Simulation summary

Within r2SCAN+rVV10, monoclinic KCu3Te2 [No. 12] is found to have a unit cell volume of 546.0 Å³ and a number of formula units Z of 4. Within GFN1-xTB (tight binding), orthorhombic CoNi3Si8 [No. 65] is found to have a unit cell volume (24 atoms) of 348.8 Å³. Within BEEF-vdW, δ-NbNi3 is found to have a unit cell volume of 100.6 Å³, a number of atoms in the cell of 8 and a volume per atom of 12.58 Å³. cubic Cs3SO4H [No. 215] was studied in HSE06, where its unit cell volume equals 217.0 Å³ and its number of atoms in the cell equals 9. Within PET-MAD-S 1.6 (machine-learned potential), antifluorite Rb2Se [Fm-3m] is found to have a unit cell volume (12 atoms) of 518.9 Å³ and a volume per atom of 43.24 Å³. orthorhombic LiMnUS4 [No. 74] was studied in r2SCAN, where its unit cell volume (28 atoms) equals 617.1 Å³. Within PET-MAD-S 1.6 (machine-learned potential), HfZr5Rh4Cu2 [I4mm] is found to have a unit cell volume of 421.7 Å³ and a number of atoms in the cell of 24. monoclinic Ta2ReSeS5 [No. 8] was studied in r2SCAN+rVV10, where its unit cell volume (18 atoms) equals 344.0 Å³. Within r2SCAN, orthorhombic TaNi3 is found to have a unit cell volume (8 atoms) of 95.92 Å³. Within HSE06, trigonal Ga2Al4As5P [No. 156] is found to have a unit cell volume of 269.0 Å³, a number of atoms in the cell of 12 and a volume per atom of 22.42 Å³. Within r2SCAN+rVV10, tetragonal Ti2Zn2In [No. 83] is found to have a unit cell volume (10 atoms) of 164.5 Å³. Within r2SCAN+rVV10, Hg2Zn5Al2Se6S4 [P-4m2] is found to have a unit cell volume of 438.1 Å³ and a number of atoms in the cell of 19.